Calculated properties

PET-OMAD-S (machine-learned potential) predicts that GaTi₂ (Immm) has a volume of the unit cell (6 atoms) of 94.30 Å³.
r²SCAN+rVV10 gives cubic perovskite NiKF₃ a unit cell volume of 62.90 Å³ and a number of atoms in the cell of 5.
r²SCAN gives LiScSi2O6 (Pbcn) a volume of the conventional unit cell (40 atoms) of 443.6 Å³.
PET-MAD-S 1.6 (machine-learned potential) gives ScCaNaF₆ (P3) a volume of the unit cell of 99.91 Å³, a number of formula units Z of 1 and a volume per atom of 11.10 Å³.
r²SCAN+rVV10 predicts that Cs2GeSe3 (C2/m) has a cell volume of 887.0 Å³ and a number of formula units Z of 4.
PET-MAD-S 1.6 (machine-learned potential) gives InSc₃Mg (Cmcm) a volume of the conventional unit cell (Z = 4) of 462.9 Å³ and a volume per atom of 23.15 Å³.
AM05 predicts that InY₃N (Pm3̄m) has a cell volume of 108.8 Å³, a number of atoms in the cell of 5 and a volume per atom of 21.77 Å³.
r²SCAN+rVV10 predicts that Au₂PdO₄ (Immm) has a unit-cell volume (14 atoms) of 183.3 Å³.
GGA-PBEsol gives α-ZrSi a unit cell volume of 138.2 Å³ and a number of atoms in the cell of 8.
r²SCAN predicts that La₄O₄Se₂S (Amm2) has a unit-cell volume of 455.8 Å³, a number of atoms in the cell of 22 and a volume per atom of 20.72 Å³.
r²SCAN predicts that MgAg₂GeO₄ (Pc) has a conventional cell volume of 220.5 Å³ and a number of atoms in the cell of 16.
r²SCAN gives Ga₅Cu₂La (Immm) a cell volume of 279.5 Å³ and a number of atoms in the cell of 16.